DFT results

| compound | space group | method | Sr 4d partial density of states at the Fermi level per eV per Sr atom | Co 3d partial density of states at the Fermi level per eV per Co atom | As 4s partial density of states at the Fermi level per eV per As atom | As 4p partial density of states at the Fermi level per eV per As atom | N 2p partial density of states at the Fermi level per eV per N atom |
|---|---|---|---|---|---|---|---|
| monoclinic Co2Sr2As2N | C2/m, monoclinic | DFT (r2SCAN) | 0.16 | 0.75 | 0.014 | 0.29 | 0.19 |